First-principles data

- CrTl$_2$F$_6$ [P$\bar{3}$m1]: DFT-HSE06 calculated least direct gap 2.41 eV, calculated band gap with spin-orbit coupling 2.38 eV
- C$_{11}$H$_{13}$ClN$_2$O [P$\bar{1}$]: r2SCAN+rVV10 calculated least direct gap 3.25 eV
- InBa$_3$As$_3$ [Pnma]: DFT-HSE06 calculated least direct gap 1.05 eV, calculated band gap with spin-orbit coupling 0.99 eV
- VSbO$_4$ [Pnna]: DFT-r2SCAN calculated least direct gap 1.77 eV
- B1 CaTe, on the r2SCAN+rVV10 structure: G0W0 from r2SCAN calculated least direct gap 4.37 eV
- Cu$_2$SiSe$_3$ [Imm2]: DFT-HSE06 calculated least direct gap 0.57 eV, calculated band gap with spin-orbit coupling 0.50 eV, calculated least direct gap with spin-orbit coupling 0.55 eV
- GaZnKF$_6$ [Imma]: DFT-HSE06 calculated least direct gap 6.33 eV, calculated band gap with spin-orbit coupling 6.32 eV
- ScBiTe$_3$ [R3m]: r2SCAN+rVV10 calculated least direct gap 1.24 eV, calculated band gap with spin-orbit coupling 0.00 eV
- PbCdRb$_2$ [Cmcm]: HSE06+D3 calculated least direct gap 0.54 eV, calculated band gap with spin-orbit coupling 0.37 eV, density 5.14 g/cm³, energy above competing phases -19 meV/atom
- CoSbP$_2$O$_8$ [P$\bar{1}$]: DFT-HSE06 calculated least direct gap 3.15 eV, calculated band gap with spin-orbit coupling 3.05 eV
- Tc$_2$Nd$_2$O$_7$ [Fd$\bar{3}$m]: DFT-HSE06 (remark: 4f levels left out) calculated least direct gap 2.97 eV
- C$_7$H$_3$KN$_2$O$_6$ [C2/c]: r2SCAN+rVV10 calculated least direct gap 1.99 eV